First-principles data

Crystal, Space group, Functional, Mean effective mass of conduction electrons from one-shot GW [m_0]
KNbS2, P63/mmc, "G0W0@r²SCAN, with spin-orbit coupling where it matters, averaged at 300 K, over all directions", 0.51
TiSn₅O₁₂, P-42₁m, "G0W0@r²SCAN, with spin-orbit coupling where it matters, averaged at 300 K, over all directions", 0.35